- Cs3Ag3P2 (R-3m): SevenNet-0 (machine-learned potential) conventional cell volume (hexagonal axes) 812.4 Å³, number of atoms in the cell 24
- half-Heusler lithium zinc phosphide: SevenNet-l3i5 (machine-learned potential) conventional cell volume (Z = 4) 191.3 Å³, volume per atom 15.94 Å³
- PdCl₂ (palladium(II) chloride) (R3̄m): r2SCAN+rVV10 conventional cell volume (hexagonal axes, 9 atoms) 196.2 Å³, volume per atom 21.80 Å³
- Mn₂Bi₃SbSeS₇ (Cm): r2SCAN+rVV10 conventional cell volume 663.3 Å³, number of atoms in the cell 28
- Li₄Au₅ (I4/mmm): PET-MAD-S 1.6 (machine-learned potential) conventional cell volume 296.4 Å³, number of atoms in the cell 18
- GaHf₂In₃Pd₆ (Cmmm): MS0 conventional cell volume 406.8 Å³, number of formula units Z 2
- O3-ScNaO₂: GGA-PBE conventional cell volume (hexagonal axes) 144.4 Å³, number of formula units Z 3, volume per atom 12.03 Å³
- CoNi14In7 (Amm2): GGA-PBEsol conventional cell volume 599.3 Å³, number of atoms in the cell 44
- SnInAu₅Co (Pm): GGA-PBEsol conventional cell volume 138.5 Å³, number of formula units Z 1
- InZnY₂ (P4/mmm): HSE06 hybrid DFT conventional cell volume 98.86 Å³, number of formula units Z 1
- SnRbCsCl₆ (F4̄3m): GGA-PBE conventional cell volume 1187 Å³, number of formula units Z 4
- BeSbF₅ (P1̄): r2SCAN+rVV10 conventional cell volume (Z = 2) 184.8 Å³, volume per atom 13.20 Å³